Ca5Ge3O11 in P-1 was studied in r²SCAN, where its low-frequency dielectric constant equals 11.

Within PBEsol+DMFT, the point defect Cr(Mn) in Bi2 Mn1 S4 in I41/amd, tetragonal (1 in every 4 substituted) is found to have a largest persistent d-electron local moment in the paramagnet of 4.667 μ_B and a max. instantaneous d moment of 4.704 μ_B.

Within r²SCAN, Pd15 Sb1 Sn4 in P4/mmm, tetragonal is found to have a closest Pd–Sn contact distance of 2.80 Å, a dNN(Pd–Pd) of 2.82 Å and a closest Pd–Sb contact distance of 2.83 Å.

Bi1 Pd2 Sc2 in P4/mbm, tetragonal was studied in r²SCAN, where its R at λ = 450 nm equals 55 %, its R at λ = 550 nm equals 59 %, its R at λ = 633 nm equals 60 % and its R at λ = 650 nm equals 60 %.

Ba1 Ga2 Sr2 Zn2 in R-3m, rhombohedral was studied in r²SCAN+rVV10, where its number of electrons in occupied 4p states per Ga atom equals 3.5 and its band center ε_4p − EF of occupied Ga states equals -1.45 eV.

Within r²SCAN, Al4 Mn1 Ni3 in P4/mmm, tetragonal is found to have a net magnetic moment μ of 0.0 μ_B/atom.

O16 Si3 V10 in R-3m, rhombohedral was studied in r²SCAN, where its maximum local magnetic moment equals 2.10 μ_B, its saturation magnetisation μ_0M_s equals 0.00 T and its energy of the lowest non-ferromagnetic order relative to the ferromagnetic state equals -401 meV per magnetic atom.

ordered Mg0.5Hg0.5S in I-42d, tetragonal was studied in r²SCAN, where its high-frequency edge of the phonon DOS equals 391 cm-1, its frequency of the highest longitudinal optical (LO) mode at the Γ point equals 391 cm-1, its average phonon frequency ⟨ω⟩ equals 197 cm-1, its Debye temperature from the mean phonon frequency equals 378 K, its maximum phonon gap equals 26 cm-1 and its zero-point energy equals 36.7 meV/atom.

Within r²SCAN, MgTaCo2 in P4/mmm is found to have a modulus of elasticity in shear of 80.3 GPa, an E of 196 GPa, a Poisson's ratio (μ) of 0.22, a ρ_calc of 9.21 g/cm³, an inverse volume compressibility of 113 GPa and a universal anisotropic index of 0.15.

ordered Sn0.4Si0.6 in R-3m, rhombohedral was studied in PET-OMAD-S (machine-learned potential), where its cell volume per atom equals 25 A^3/atom.

Ag1 S7 Si1 Sm3 in P63, hexagonal (300 K) was studied in r²SCAN, where its median group velocity vg of the heat carriers in the direction of maximum thermal conductivity equals 1.8 km s⁻¹ and its median heat-carrier lifetime in the most thermally conductive direction equals 9.8 ps.

Pt1 Rh2 Sr2 in Immm, orthorhombic was studied in r²SCAN, where its ρ_calc equals 8.482 g/cm³, its mean nearest-neighbour distance equals 2.795 Å, its lattice parameter a equals 4.669 Å, its lattice constant b equals 5.139 Å, its c lattice constant equals 9.402 Å and its average of the 4 shortest interatomic distances from the Pt site equals 2.680 Å.